| Compound | Space group | Case | Functional | Remark | max. power factor/τ (T = 300 K) [×10¹⁰ W/(m K² s)] | max. power factor/τ (T = 600 K) [×10¹⁰ W/(m K² s)] | max. power factor/τ (T = 900 K) [×10¹⁰ W/(m K² s)] |
|---|---|---|---|---|---|---|---|
| Ir2ZnS4 | Fd-3m | p-type carriers | HSE06 + spin-orbit coupling | - | 34 | 59 | 74 |
| gamma-Zn3P2O8 | - | conduction-band electrons | r2SCAN + spin-orbit coupling | - | 2.8 | 7.7 | 14 |
| C14H12CdN8S2 | P-1 | p-type carriers | HSE06 + spin-orbit coupling | - | 7.8 | 8.9 | 9.0 |
| TiGeTe4 | Cmc21 | p-type carriers | r2SCAN + spin-orbit coupling | The undoped crystal's own electrons and holes change the coefficient by 10 μV/K or more up to 10¹⁸ per cm³ at 300 K, up to 10¹⁹ at 600 K and up to 10²⁰ at 900 K, and the second set's often at heavier doping and lower temperature too. Those values hang on the gap, and on giving electrons and holes the same relaxation time. r2SCAN usually makes a gap too narrow | 6.1 | 16 | 25 |
| vacancy-ordered layered perovskite Bi2Cs3Br9 | - | p-type carriers | HSE06 + spin-orbit coupling | - | 9.4 | 16 | 17 |
| Ba2CaWN4 | Fddd | electrons | HSE06 + spin-orbit coupling | - | 12 | 27 | 33 |
| KSbP2S6 | P21 | p-type carriers | r2SCAN + spin-orbit coupling | - | 5.1 | 10 | 12 |
| ordered Sr0.75Ca0.25Te | Cmmm | conduction-band electrons | r2SCAN + spin-orbit coupling | - | 10 | 28 | 51 |